Simulation summary

AgAl3Ni2 (space group P3m1)
functional: AM05
density of states within about 0.2 eV of the Fermi level: 0.437 states/eV per atom

TaW3Ni2 (space group Cmmm)
functional: DFT (PBEsol)
density of states within about 0.2 eV of the Fermi level: 0.665 states/eV per atom
shear modulus (Hill average): 100.7 GPa
Young's modulus (Hill average): 269.0 GPa
Poisson's ratio (Hill average): 0.336
longitudinal speed of sound in a polycrystal: 4.960 km/s
transverse speed of sound in a polycrystal: 2.467 km/s

YbIn3, (111) film, about 8 Å thick, with Ga for the outermost In
functional: LDA+SOC
remark: doubtful
density of states within about 0.2 eV of the Fermi level: 1.569 states/eV per atom

BaCa2Mg (space group P4/mmm)
functional: DFT (r2SCAN)
density of states within about 0.2 eV of the Fermi level: 1.213 states/eV per atom
mean Fermi velocity: 2.854 10⁵ m/s

Ag2CoY3 (space group P4/mmm)
functional: DFT (PBEsol)
density of states within about 0.2 eV of the Fermi level: 0.763 states/eV per atom
spin polarisation near the Fermi level: -0.56 %
shear modulus (Hill average): 31.96 GPa
Young's modulus (Hill average): 84.59 GPa
elastic constant C11: 121.5 GPa
elastic constant C12: 50.23 GPa

PdTe2 (space group Pnnm), on the lattice of NiTe2
functional: optB88-vdW
density of states within about 0.2 eV of the Fermi level: 0.528 states/eV per atom

A15 AuTa3
functional: DFT (PBEsol)
density of states within about 0.2 eV of the Fermi level: 1.403 states/eV per atom
shear modulus (Hill average): 75.43 GPa
Young's modulus (Hill average): 203.2 GPa
elastic constant C11: 423.6 GPa
elastic constant C12: 119.6 GPa
elastic constant C44: 45.24 GPa

GaO2Sn (space group R-3m)
functional: DFT (LDA)
density of states within about 0.2 eV of the Fermi level: 0.101 states/eV per atom

AlRh4Zn3 (space group I4/mmm)
functional: DFT (PBEsol)
density of states within about 0.2 eV of the Fermi level: 0.412 states/eV per atom
shear modulus (Hill average): 95.82 GPa
Young's modulus (Hill average): 248.7 GPa
elastic constant C11: 348.9 GPa
elastic constant C12: 105.8 GPa
elastic constant C13: 159.6 GPa

CoPtRhTa (space group Pmmm), uniaxial strain ε = -1% along [001]
functional: DFT (r2SCAN)
density of states within about 0.2 eV of the Fermi level: 0.296 states/eV per atom
mean Fermi velocity: 3.929 10⁵ m/s
spin polarisation near the Fermi level: -62.91 %
largest spin moment on one atom: 1.206 μB
energy relative to the unstrained cell: 1.310 meV/atom
uniaxial stress, positive in tension: -2.919 GPa

Zr3Zn4In2 (space group C2/m), (010) surface, 4.4 Å film
functional: hybrid DFT (HSE06)
density of states within about 0.2 eV of the Fermi level: 0.784 states/eV per atom

Cd4S5Sn (space group I4/mmm), at 2 GPa
functional: SCAN
density of states within about 0.2 eV of the Fermi level: 0.085 states/eV per atom

Al2CFe2La2 (space group C2/m), biaxially strained by +1.6% in the (001) plane
functional: optB88-vdW
density of states within about 0.2 eV of the Fermi level: 0.708 states/eV per atom

CoMo6Ta2 (space group C2/m)
functional: HSE12s
density of states within about 0.2 eV of the Fermi level: 0.529 states/eV per atom
spin polarisation near the Fermi level: 12.15 %
largest spin moment on one atom: 2.239 μB

Ni3O4 (space group Cmmm)
functional: DFT (PBEsol)
density of states within about 0.2 eV of the Fermi level: 0.716 states/eV per atom

YRu2Cd3 (space group P6/mmm), at 15 GPa
functional: HISS
density of states within about 0.2 eV of the Fermi level: 0.648 states/eV per atom

(110)-oriented Ag4Lu surface (space group I4/m), 9.4 Å slab
functional: BEEF-vdW
density of states within about 0.2 eV of the Fermi level: 0.415 states/eV per atom

CoNb2 (space group P-3m1), constrained to the Nb2Ru lattice
functional: DFT (PBEsol)
density of states within about 0.2 eV of the Fermi level: 0.921 states/eV per atom
spin polarisation near the Fermi level: 33.89 %
largest spin moment on one atom: 1.107 μB

AlGa2N2P (space group P3m1), at 20 GPa
functional: DFT (PBEsol)
density of states within about 0.2 eV of the Fermi level: 0.144 states/eV per atom

V4Ni3 (space group P6/mmm)
functional: BEEF-vdW
density of states within about 0.2 eV of the Fermi level: 1.123 states/eV per atom

Al3MnRh2 (space group P4/mmm), +3% biaxial strain in (110), no Poisson relaxation
functional: r2SCAN+SOC
density of states within about 0.2 eV of the Fermi level: 0.319 states/eV per atom
largest spin moment on one atom: 3.254 μB
largest orbital moment on one atom, in size: 0.002 μB

(10-10)-oriented N4Sc2Zr3 surface (space group P-3m1), 8.3 Å slab
functional: DFT (PBEsol)
density of states within about 0.2 eV of the Fermi level: 0.587 states/eV per atom

CFe2LaSi2Y (space group Cm), uniaxial strain ε = +1.2% along [010]
functional: hybrid DFT (HSE06)
density of states within about 0.2 eV of the Fermi level: 0.270 states/eV per atom
energy relative to the unstrained cell: 1.640 meV/atom
uniaxial stress, positive in tension: 2.686 GPa

CIrMgNiRu (space group Pmmm)
functional: DFT (r2SCAN)
density of states within about 0.2 eV of the Fermi level: 0.801 states/eV per atom
shear modulus (Hill average): 104.9 GPa
Young's modulus (Hill average): 272.9 GPa
Poisson's ratio (Hill average): 0.300
longitudinal speed of sound in a polycrystal: 5.951 km/s
transverse speed of sound in a polycrystal: 3.179 km/s